With DFT (r2SCAN), we obtain for copper(II) hexafluorotitanate (space group P-1, no. 2) an electron effective mass along a of 5.9 mₑ and a c-axis electron effective mass of 26 mₑ.

Calculations on Ti3AlC(100) on NiAl(110) with r2SCAN+rVV10 yield a separation work of 3.22 J/m2, a smallest cross-interface atomic separation of 1.92 Å and a contact potential difference of -0.487 eV.

Calculations on Nb3Co3C (space group Fd-3m, no. 227) (u: 4.3, double counting: fixed, bands: pbesol, kelvin: 600) with PBEsol+DMFT at 600 K with U = 4.3 eV and a fixed double counting, paramagnetic yield an energy gap from paramagnetic DMFT of 0.0 eV, a mass enhancement m*/m from DFT+DMFT of 1.34, a Sommerfeld coefficient γ per formula unit from DMFT of 22.2 mJ/(mol K²), a largest long-lived local moment along one axis in paramagnetic DMFT of 0.35 μB and a largest single-axis instantaneous local moment from dynamical mean-field theory of 1.73 μB.

Calculations on Co2FeRhSe6 (space group R3, no. 146) with DFT (r2SCAN) yield an average net Bader charge per Co atom of 0.59 e, an average net Bader charge per Fe atom of 0.78 e, an average net Bader charge per Rh atom of 0.32 e and an average net Bader charge per Se atom of -0.38 e.

With DFT (r2SCAN), we obtain for ZrPdSn (space group Pnma) a volume-specific absorption cross-section σ_abs/V of a small sphere in H₂O (400–700 nm) of 14 μm²/μm³ and a volume-specific absorption cross-section σ_abs/V of a small sphere in H₂O (700–1350 nm) of 4.4 μm²/μm³.

With DFT (r2SCAN), we obtain for MgY2Rh2 (space group Immm, no. 71) a DOS near EF (about ±0.2 eV) of 0.501 states/eV per atom.

With DFT (PBEsol), we obtain for ScIn2S4 (space group Imma) an average volume per atom of 23 Å³ per atom.

Calculations on pentalithium gallate (space group Pmmn, no. 59) with DFT (r2SCAN) yield a NN Ga–O separation of 1.84 Å and a NN Li–O separation of 1.91 Å.

Calculations on half-Heusler MgAuSn with DFT (PBEsol) yield a modulus of rigidity (G) of 31 GPa and a tensile modulus of 81 GPa.

Calculations on Y2Cu2Bi (space group P4/mbm) with DFT (r2SCAN) (remark: metallic, and in good metals electrons carry most of the heat) yield a ratio of bulk to shear moduli (K/G) of 1.92, a longitudinal sound velocity of 4.06 km s⁻¹, a S-wave velocity VS of 2.25 km s⁻¹, an average acoustic velocity of 2.50 km s⁻¹, a Debye temperature θD of 266 K and a theoretical minimum κL of 0.61 W m⁻¹ K⁻¹.

With hybrid DFT (HSE06), we obtain for BaCeMoN4 (space group P2_1/m, no. 11) a theoretical smallest direct band-gap energy Eg,dir of 2.28 eV and a theoretical E_gap with SO coupling of 2.20 eV.

Calculations on GaSiAsSe (space group P3m1) with r2SCAN and r2SCAN+rVV10 yield a maximum Pockels coefficient r_max of 0.54 pm/V, a maximum electro-optic figure of merit n³r of 12.3 pm/V and a largest n³r divided by the dielectric constant along the field of 1.34 pm/V.

With DFT (r2SCAN), we obtain for ZrGa2 (space group Cmcm) a theoretical density of 6.968 g/cc, a mean nearest-neighbour distance of 2.740 Å, a cell parameter a of 4.015 Å, a b lattice parameter of 14.36 Å, a cell parameter along the c axis of 3.814 Å and a mean distance between the Ga site and its first-shell neighbors of 2.827 Å.

With DFT (r2SCAN), we obtain for Ba4Al3Sn (space group Pmm2, no. 25) a total spin moment M_spin with spin–orbit coupling (SOC) of 1.73 μB per formula unit.

With r2SCAN with spin–orbit coupling, we obtain for Ca5Si3 (space group I4/mcm, no. 140) (remark: The undoped crystal's own electrons and holes change the coefficient by 10 μV/K or more up to 10²¹ per cm³ at 300 K, up to 10²¹ at 600 K and up to 10²¹ at 900 K, and the second set's often at heavier doping and lower temperature too. Those values, of which some even have their sign reversed, hang on the overlap, and on giving electrons and holes the same relaxation time. r2SCAN can close a real gap. HSE06 gives these bands no gap) an undoped conductivity σ divided by scattering time τ at 300 K of 14 ×10¹⁸ per Ω m s, an undoped conductivity σ divided by scattering time τ at 600 K of 19 ×10¹⁸ per Ω m s and an undoped conductivity σ divided by scattering time τ at 900 K of 25 ×10¹⁸ per Ω m s.

With r2SCAN+rVV10, we obtain for Sr2HfS4 (space group I-42d, no. 122) a theoretical density of 5.18 g/cc, an energy relative to competing phases of 209 meV/atom and an atomisation energy per atom of 5.29 eV per atom.

Calculations on Li_Hg in CuHg2AlTe4 (space group Pmn2_1, no. 31) (growth conditions most conducive to defect formation) with r2SCAN+rVV10 with HSE06 band edges yield a defect formation energy with EF halfway between the VBM and CBM of -0.01 eV.

With DFT (r2SCAN), we obtain for LiPa2Pt3 (space group C2/m) an average volume per atom of 19 Å³ per atom.

Calculations on the (01-12) face of WMoF6 (space group R-3, no. 148) (outermost layer half a layer of F, subsurface 2 F and WMo, from the bulk band edges) with r2SCAN+U yield a conduction band minimum below the vacuum level of 2.5 eV.

With hybrid DFT (HSE06), we obtain for AlSiSe (space group R-3m, no. 166) a theoretical smallest direct band-gap energy Eg,dir of 2.35 eV.

Calculations on a nearest-neighbor V_O–V_Si pair in α-quartz silica (space group P3_221, no. 154) with hybrid DFT (HSE06) (remark: v_O–v_Si(-4) may not be converged) yield a total magnetic moment in charge state -4 of 0 μB.

With r2SCAN+U, we obtain for Y3WO7 (space group Cmcm, no. 63) (remark: without LO-TO splitting) a top zone-centre optical mode of 836 cm-1.

With hybrid DFT (HSE06), we obtain for C11H11N9O3 (space group P-1, no. 2) a theoretical bandgap of 3.4 eV.

Calculations on marcasite-type ruthenium diphosphide with r2SCAN with spin–orbit coupling (remark: The undoped crystal's own electrons and holes change the coefficient by 10 μV/K or more up to 10¹⁸ per cm³ at 600 K and up to 10¹⁹ at 900 K, and the second set's often at heavier doping and lower temperature too. Those values hang on the gap, and on giving electrons and holes the same relaxation time. r2SCAN usually makes a gap too narrow. HSE06 gives these bands a gap of 1.05 eV) yield a ni(300 K) of 1.8e+14 per cm³, a ni(600 K) of 2.6e+17 per cm³ and a ni(900 K) of 4.5e+18 per cm³.